Computed values

CdS in P3121 was studied in r2SCAN, where its volume of the unit cell equals 130.0 Å³ and its number of formula units Z equals 3.